Calculated properties

According to the RPA on a reaction (on r2SCAN's orbitals), cotunnite-type SrH2 [Pnma, #62] (reaction: release_H2) has a RPA H2 release energy of 1.95 eV per molecule.